PBE predicts that trigonal Mn-Fe-Ni compound MnFe2Ni9 (P-3m1, trigonal) has a cell volume V of 134.4 Å³, a number of formula units Z of 1 and a volume per atom of 11.20 Å³.

PET-OMAD-S (machine-learned potential) gives trigonal tantalum niobium hafnium carbide (Ta3NbHf2C6) (P3m1, trigonal) a unit cell volume of 135.9 Å³, a number of formula units Z of 1 and a volume per atom of 11.33 Å³.

MACE-MPA-0 (machine-learned potential) gives hexagonal HfO9Si3Sr (P-6c2, hexagonal) a cell volume of 392.2 Å³ and a number of formula units Z of 2.

PBE gives Ir2RhPt (P4mm) a volume of the conventional unit cell of 58.65 Å³, a number of atoms in the cell of 4 and a volume per atom of 14.66 Å³.

r2SCAN predicts that cubic ReSeTe (F-43m, cubic) has a cell volume (Z = 16) of 1090 Å³.

r2SCAN predicts that orthorhombic Sr-Pd-Co-Al compound SrPdCoAl5 (Imm2, orthorhombic) has a cell volume V of 291.0 Å³ and a number of formula units Z of 2.

PBE0 predicts that rhombohedral germanium telluride has a volume of the conventional unit cell (hexagonal axes, Z = 3) of 167.7 Å³ and a volume per atom of 27.95 Å³.

PET-OMat-S+D3(BJ) (machine-learned potential) gives monoclinic AgBS2 (C2/c, monoclinic) a cell volume V of 298.8 Å³, a number of atoms in the cell of 16 and a volume per atom of 18.68 Å³.

r2SCAN+rVV10 gives tetragonal potassium sodium barium antimonide (KNa4BaSb3) (P4/mmm, tetragonal) a unit cell volume of 275.6 Å³, a number of atoms in the cell of 9 and a volume per atom of 30.62 Å³.

r2SCAN predicts that CsTiTe2 (R-3m) has a unit cell volume (hexagonal axes, 12 atoms) of 411.2 Å³.

SevenNet-l3i5 (machine-learned potential) predicts that rhombohedral tantalum aluminum carbide (Ta5Al2C3) (R-3m, rhombohedral) has a unit cell volume (hexagonal axes, 30 atoms) of 415.8 Å³ and a volume per atom of 13.86 Å³.

PBEsol predicts that cubic Cu-Al compound CuAl (Pm-3m, cubic) has a cell volume V (Z = 1) of 25.89 Å³ and a volume per atom of 12.95 Å³.